Simulation summary

| compound | space group | case | functional | remark | result |
|---|---|---|---|---|---|
| SrIrGe2 | Cmcm | - | DFT (r2SCAN) | - | ε″ (interband, 0.5 eV) 39; ε″ (interband, 0.75 eV) 31; ε″ (interband, 1 eV) 27; ε″ (interband, 1.25 eV) 27; ε″ (interband, 1.5 eV) 19; ε″ (interband, 2 eV) 14 |
| CoPdPt14 | Amm2 | - | DFT (r2SCAN) | - | DOS at EF with SOC 1.42 per eV per atom |
| Zn20Sn20O60 glass (at.%) | - | Ge dopant on a Zn site | hybrid DFT (HSE06) | this method missed its lab check; a learned potential made the glass; only 2 of 6 sites gave a value | std. dev. over sites, vertical level vs. VBM, 0 → +1 0.02 eV |
| CVMo | P-3m1 | 2 + 2 superlattice | rev-vdW-DF2 | doubtful: it includes the strain energy of another functional's geometry | ΔHf -0.35 eV/atom |
| monoclinic ZrO2 | P21/c | Si on Zr's site next to interstitial H | PBE0 | a level of Si_Zr–H_i may be missing | transition level (+/-) above Ev 3.89 eV |
| PdAsO4 | C2/c | - | DFT (r2SCAN) | - | me* (DOS) 14 m₀; effective density of states in the conduction band at room temperature 1.3e+21 cm^-3; separation between the lowest conduction band and the next one of the same spin 0.00 eV; hole effective mass mh* 4.2 m₀; DOS effective mass m*_DOS (holes) 8.0 m₀; effective density of states at the valence band edge at room temperature 5.6e+20 cm^-3 |
| r-BS | R-3m | As on S's site | r2SCAN+rVV10 with HSE06 band edges | further charges may be stable | number of unpaired electrons in the 0 charge state 1; number of unpaired electrons in the -1 charge state 0.00 |
| Li4Pt2CdZn | P-4m2 | - | DFT (r2SCAN) | - | unscreened plasma frequency 5.84 eV; √⟨v_F²⟩ 8.35 ×10⁵ m/s; electrical resistivity times electron MFP 12.9 ×10⁻¹⁶ Ω m²; minimum plasma energy ħω_p 5.74 eV; plasma frequency along the direction where it is highest 6.05 eV; product of bulk resistivity and mean free path (ρ0λ) along the optimal axis 12.3 ×10⁻¹⁶ Ω m² |